DFT results

Crystal	Space group	Case	Functional	Remark	Result	expt.
C6H9N3OS	No. 14	-	r²SCAN+rVV10	-	computed bandgap energy 3.46 eV	-
bilayer with MoS2 on top of WSe2	-	-	r²SCAN+rVV10 with HSE06 band edges	this method failed a lab check: barrier for holes	VBO (WSe2 relative to MoS2) 0.986 eV	-
NbO (100)/tetragonal ZrO2 (001)	-	-	r²SCAN+rVV10	-	minimum atom–atom distance between film and substrate 2.02 angstrom; interfacial dipole -1.40 eV	-
LiCaCoH6	No. 216	biaxial ε_∥ = -1%, (110) plane	HSE06+BSE	-	refractive index at 589 nm including excitonic effects 2.060	-
Y3AsSe2	No. 71	-	linear response in r²SCAN	-	EPC constant λ 0.38	-
MgZnTe2	Pmc21	-	r²SCAN+rVV10	-	Pugh's ductility index (B/G) 2.63; longitudinal speed of sound 3.79 km/s; speed of sound (transverse waves) 1.91 km/s; average acoustic velocity 2.14 km/s; θ_Debye 203 K; κ_min 0.43 W m-1 K-1	-
stannite Cu2BeSnS4	-	mobile holes (h⁺)	r²SCAN+SOC	The undoped crystal's own electrons and holes change the coefficient by 10 μV/K or more up to 10¹⁹ per cm³ at 600 K and up to 10²⁰ at 900 K, and the second set's often at heavier doping and lower temperature too. Those values, of which some even have their sign reversed, hang on the gap, and on giving electrons and holes the same relaxation time. r2SCAN usually makes a gap too narrow. HSE06 gives these bands a gap of 1.16 eV	(S²σ/τ)_max at T = 300 K 9.5 ×10¹⁰ W/(m K² s); (S²σ/τ)_max at T = 600 K 34 ×10¹⁰ W/(m K² s); (S²σ/τ)_max at T = 900 K 58 ×10¹⁰ W/(m K² s)	-
Co3Zn	Imm2	-	DFT (PBEsol)	-	net magnetic moment μ 1.05 μB per atom	-
La4Bi3Se	P2/c	-	r²SCAN+rVV10	-	5d-projected local density of states at the Fermi level per eV per lanthanum atom 0.47; 4f-projected local density of states at the Fermi level per eV per lanthanum atom 0.080; 6s-projected local density of states at the Fermi level per eV per bismuth atom 0.002; 6p-projected local density of states at the Fermi level per eV per bismuth atom 0.084; 4p-projected local density of states at the Fermi level per eV per selenium atom 0.036	-
hcp Ru	-	-	HSE06+D3	-	elastic tensor component C33 823 GPa; elastic tensor component C44 242 GPa; elastic tensor component C66 251 GPa	C33 = 624 GPa (hexagonal, single crystal, 298 K), C44 = 181 GPa (hexagonal, single crystal, 298 K), C66 = 187.4 GPa (hexagonal, single crystal, 298 K)
C16 Zr2Ni	I4/mcm	-	optB88-vdW	-	elastic tensor component C33 160 GPa; elastic tensor component C44 23.8 GPa; elastic tensor component C66 6.4 GPa	C33 = 144.8 GPa (single crystal, 293 K), C44 = 24 GPa (CuAl2 (C16) type), C66 = 9.66 GPa (single crystal, 293 K)
Cu2InAlTe4	No. 121	-	HSE06+SOC	-	600 K thermoelectric power (TEP) without doping -346 uV/K; 900 K thermoelectric power (TEP) without doping -233 uV/K	-
CrMn2Ni	No. 225	biaxial ε_∥ = +2.4%, (001) plane	PBEsol+DMFT	-	long-time d-shell moment in the paramagnet (maximum over sites) 1.949 μB; largest unscreened (instantaneous) d-shell local moment 2.719 μB; ratio of the quasiparticle effective mass to the band mass 3.499	-
chalcopyrite AgAlTe2	-	Te 3d core level, reference: NiTe2, in space group 164	DFT (r2SCAN)	-	core-level-to-VBM binding energy difference 572.52 eV; core-level shift (CLS) -0.10 eV; core-level shift in the initial-state approximation -1.16 eV; screening correction to the initial-state core-level shift 1.06 eV	-
Na3Ag3Sb2	No. 166	[0001] axis strained by +2%, remaining dimensions unchanged	hybrid DFT (HSE06)	-	mean nearest-neighbour distance 2.996 angstrom; shortest bond length from Sb to its first coordination sphere 2.745 angstrom; distance from antimony to the furthest atom in its first coordination sphere 2.745 angstrom	-
LaNiRhGe2	No. 119	-	DFT (r2SCAN)	-	density of states at the Fermi level 0.51 per eV per atom	-
NbV2W	No. 225	-	DFT (r2SCAN)	-	4d-projected local density of states at the Fermi level per eV per niobium atom 0.97; 3d-projected local density of states at the Fermi level per eV per vanadium atom 1.35; 5d-projected local density of states at the Fermi level per eV per tungsten atom 0.68	-
β-BaHf(PO4)2	-	V_O center, Wyckoff position 2d (1/3, 2/3, 0.06)	r²SCAN with HSE06 band edges	further charges may be stable; The perfect crystal gains by a distortion that a defect or a carrier set off in another calculation, so it is probably unstable at 0 K, and these numbers are for the undistorted form; From another starting structure this defect rearranged the whole cell, so a lower form exists, its energies are upper limits, and its levels may be wrong	zero-phonon line for electron capture in charge state +1 3.50 eV; relaxation energy for electron capture in charge state +1 2.08 eV; average phonon energy for electron capture in charge state +1 82 meV; classical electron capture barrier ΔE_b (initial charge +1) 0.25 eV; free-to-bound emission peak (radiative electron capture, initial q = +1) 1.43 eV; luminescence band width at 300 K for capture of an electron by the defect with charge +1 1.01 eV	-
Nb4ZnInC2	No. 187	-	DFT (r2SCAN)	-	CIE L* 74; CIE a* 1; colour coordinate b* -4; C*_ab 4	-
Co2PtNi	P4/mmm	neutral Co-on-Ni antisite, 32-atom cell	PBEsol+DMFT	-	long-time d-shell moment in the paramagnet (maximum over sites) 1.448 μB; largest unscreened (instantaneous) d-shell local moment 1.832 μB	-
Ba2LaTaO6	No. 148	biaxial ε_∥ = +2.4%, (10-10) plane	hybrid DFT (HSE06)	-	volume 16.4 A^3/atom	-
full-Heusler ZrCo2Ga	Fm-3m	+2% biaxial strain in the (001) plane	DFT (LDA)	-	net magnetic moment μ 0.09 μB per atom	-
ScNi2In2	No. 129	-	DFT (r2SCAN)	-	CIE L* 79; CIE a* 1; colour coordinate b* 3; C*_ab 3	-
CuVS2	No. 160	-	r²SCAN shifted to the HSE06 gap	-	computed absorption onset energy minus bandgap 0.07 eV; direct absorption edge (α = 10 μm⁻¹) 1.50 eV; direct-transition absorption coefficient α(589 nm) 32 per μm; η_max of an ideal 0.5 μm thick solar cell (direct transitions only) 31.1 %	-